DFT results

## Ru-Sn compound RuSn2 (I4/mcm, no. 140)
r2SCAN results
electrons per atom (filled shells, Ru 4d): 7.6
band centre from the Fermi level (filled shells, Ru 4d): -2.16 eV
electrons per atom (filled shells, Sn 5s): 1.4
band centre from the Fermi level (filled shells, Sn 5s): -7.35 eV
electrons per atom (filled shells, Sn 5p): 2.4
band centre from the Fermi level (filled shells, Sn 5p): -3.58 eV

## holmium uranium oxide (Ho2UO6) (Immm, no. 71)
r2SCAN results
electrons per atom (filled shells, Ho 5d): 1.1
band centre from the valence band top (filled shells, Ho 5d): -2.92 eV
electrons per atom (filled shells, U 6d): 1.5
band centre from the valence band top (filled shells, U 6d): -3.78 eV
electrons per atom (filled shells, U 5f): 2.4
band centre from the valence band top (filled shells, U 5f): -1.95 eV

## CrCoNiRh (Pmmm)
r2SCAN results
electrons per atom (filled shells, Cr 3d): 5.0
band centre from the Fermi level (filled shells, Cr 3d): -2.61 eV
electrons per atom (filled shells, Co 3d): 7.6
band centre from the Fermi level (filled shells, Co 3d): -2.96 eV
electrons per atom (filled shells, Ni 3d): 8.8
band centre from the Fermi level (filled shells, Ni 3d): -2.22 eV

## Ca-Mg-Rh compound Ca2MgRh2 (P4/mbm, no. 127)
r2SCAN results
electrons per atom (filled shells, Rh 4d): 8.9
band centre from the Fermi level (filled shells, Rh 4d): -1.69 eV

## Sr-Mg-In-Sn compound Sr2Mg3InSn4 (P-4m2, no. 115)
r2SCAN results
electrons per atom (filled shells, Sn 5p): 3.7
band centre from the Fermi level (filled shells, Sn 5p): -2.46 eV

## Ba2VO3(PO4) (Cm, no. 8)
r2SCAN results
electrons per atom (filled shells, Ba 5p): 5.9
band centre from the valence band top (filled shells, Ba 5p): -10.32 eV
electrons per atom (filled shells, V 3d): 3.0
band centre from the valence band top (filled shells, V 3d): -3.09 eV
electrons per atom (filled shells, P 3p): 1.1
band centre from the valence band top (filled shells, P 3p): -4.44 eV

## Pd8B2Sb (C2/m)
r2SCAN results
electrons per atom (filled shells, Sb 5p): 3.1
band centre from the Fermi level (filled shells, Sb 5p): -4.69 eV

## VRhPt2 (Amm2)
r2SCAN results
electrons per atom (filled shells, V 3d): 3.8
band centre from the Fermi level (filled shells, V 3d): -2.48 eV
electrons per atom (filled shells, Rh 4d): 8.2
band centre from the Fermi level (filled shells, Rh 4d): -3.04 eV
electrons per atom (filled shells, Pt 5d): 8.9
band centre from the Fermi level (filled shells, Pt 5d): -4.16 eV